DFT results

Compound & Theory & Remark & Computed insulator bandgap E$_{g}$ [eV] \\
\hline
amorphous Ta$_{0.8}$Sc$_{0.2}$O$_{1.97}$N$_{0.22}$/4H-SiC interface & dielectric-dependent PBE0 & a learned potential made the glass & 4.834 \\
amorphous Pr0.8Zr0.2O1.6 on 4H-SiC & dielectric-dependent PBE0 & a learned potential made the glass; 4f levels left out & 5.172 \\
amorphous Si$_{0.7}$Hf$_{0.3}$O$_{2}$/InSb interface & dielectric-dependent PBE0 & a learned potential made the glass; this method failed its lab check & 8.446 \\
amorphous Sr$_{0.7}$Ge$_{0.3}$O$_{1.3}$/Si interface & dielectric-dependent PBE0 & a learned potential made the glass; this method failed its lab check & 5.158 \\